DFT results

| Crystal | Symmetry | Theory | Remark | Electrons' part of the Pockels coefficient (r41) [pm/V] | Electrons' part of the Pockels coefficient (r63) [pm/V] |
|---|---|---|---|---|---|
| B2 O4 Pd1 | I-42d, tetragonal | r2SCAN | signs depend on the cell's orientation | 0.09 | 0.08 |